- SrCa5S6 in C2/m, holes: r2SCAN+SOC peak τ-scaled power factor σS²/τ at 300 K 9.4 ×10¹⁰ W/(m K² s), peak τ-scaled power factor σS²/τ at 600 K 30 ×10¹⁰ W/(m K² s), peak τ-scaled power factor σS²/τ at 900 K 52 ×10¹⁰ W/(m K² s)
- MgFeP2O7 in No. 2: r2SCAN+U K/μ 1.48, longitudinal sound velocity vL 6.05 km s⁻¹, vt 3.61 km s⁻¹, average sound velocity 3.99 km s⁻¹, Debye characteristic temperature 526 K, minimum phonon thermal conductivity 1.4 W m-1 K-1
- 3R-WS2, ε_biax = +4.5% in the (0001) plane: HSE12s calculated energy band gap 0.6 eV; vs experiment: unstrained WS2 (3R, R3m): optical gap = 2.07 eV
- (11-20) Na6Cd2O2(O2)3 surface in No. 160: r2SCAN+rVV10 surface formation energy 1.0 J m-2
- β-Si3N4 in P63/m, P on Si's site next to a vacancy of Si: DFT-r2SCAN (remark: the host may rearrange around P_Si–v_Si(-1); P_Si–v_Si can rearrange into a lower defect; v_Si can rearrange into a lower defect) pairing energy (positive = bound) for P_{Si}• + V_{Si}′′ → (P_{Si}–V_{Si})′ 1.99 eV
- Zn4P6N12Te in No. 217, holes in the valence band: r2SCAN+SOC (remark: The holes are so heavy that they may hop rather than move in bands, which the calculation assumes) thermopower at 600 K for a doping level of 1e+18 cm⁻³ 811 μV K⁻¹, thermopower at 600 K for a doping level of 1e+19 cm⁻³ 613 μV K⁻¹, thermopower at 600 K for a doping level of 1e+20 cm⁻³ 414 μV K⁻¹, thermopower at 600 K for a doping level of 1e+21 cm⁻³ 214 μV K⁻¹
- RbSnSe2S in No. 2: r2SCAN+rVV10 zz component of the Rb electric-field-gradient tensor in its principal axis system 2.06 ×10²¹ V/m², EFG asymmetry parameter η at the Rb site 0.12, Rb quadrupolar coupling magnitude 6.66 MHz, highest ν_NQR(Rb) 3.34 MHz, zz component of the Sn electric-field-gradient tensor in its principal axis system -6.09 ×10²¹ V/m², EFG asymmetry parameter η at the Sn site 0.73
- Cu2S in No. 36: AFQMC on cohesion (against r2SCAN) auxiliary-field quantum Monte Carlo correction to the cohesive energy -0.14 eV per atom
- (11-20) TaCu2 surface in No. 191, slab thickness = 4.2 Å: DFT-HSE06 WF 4.6 eV
- Rb10Se4S in No. 87: r2SCAN+rVV10 shifted to the HSE06 gap RI (long-wavelength limit) 1.81, optical permittivity ε_opt 3.28, refractive index at a wavelength of 589 nm 1.90, double refraction at long wavelengths 0.000, Δn(589 nm) 0.000, Abbe number Vd 11
- HAsTeO5 in P21/c: DFT-HSE06 calculated energy band gap 4.6 eV
- Sc4PS3 in No. 65: DFT-r2SCAN rigidity modulus 63.9 GPa, modulus of elasticity in tension 159 GPa, Poisson's ratio σ 0.24, mass per unit volume 3.54 g/cm^3, bulk modulus under hydrostatic loading 102 GPa, universal elastic anisotropy index 0.73
- NaAu2Ga4 in No. 62: DFT-r2SCAN resistivity × MFP, worst axis 32.1 ×10⁻¹⁶ Ω m²
- PbZr3O8 in I-42m, (112) surface, ending in 2 O over 2 O and PbZr3, from the bulk band edges: DFT-HSE06 surface ionization potential (IP) 7.9 eV
- Pr3Rh2Tl3 in No. 189: DFT-r2SCAN bulk modulus B0 73 GPa
- Al2Ti10Mo4N15 in No. 139: a learned potential, on a structure that the potential relaxed and DFT didn't mean atomic volume of the structure optimised with a machine-learned potential and not with DFT 9.60 Å³/atom, MLIP formation energy (MLIP-relaxed structure, no DFT relaxation) -1.326 eV per atom, MLP-predicted formation energy with respect to competing phases for a structure relaxed by the MLP only, without DFT 131 meV/atom